formula  symmetry  method  calculated band gap E_g [eV]
HfNbTi2C4  Cmmm  PBEsol  0.00
SrSeF6  R-3m  HSE06  5.29